crystal, symmetry, theory, result
Li2SrZn2Ge2, #166, DFT-r2SCAN, asymmetry parameter η of the Zn EFG tensor 0.00; size of the Zn NMR quadrupolar coupling C_Q 28.0 MHz; highest-frequency Zn NQR line 8.41 MHz; V_zz at the Ge nucleus -1.59 ×10²¹ V/m²; asymmetry parameter η of the Ge EFG tensor 0.00; size of the Ge NMR quadrupolar coupling C_Q 7.55 MHz
skutterudite TbRu4P12, -, DFT-r2SCAN, asymmetry parameter η of the P EFG tensor 0.59
Ta2PtC, #166, DFT-r2SCAN, asymmetry parameter η of the Ta EFG tensor 0.00; V_zz at the C nucleus 0.19 ×10²¹ V/m²; asymmetry parameter η of the C EFG tensor 0.00
MgMnGa2, P4/mmm, DFT-r2SCAN, asymmetry parameter η of the Ga EFG tensor 0.00; size of the Ga NMR quadrupolar coupling C_Q 19.2 MHz; highest-frequency Ga NQR line 9.59 MHz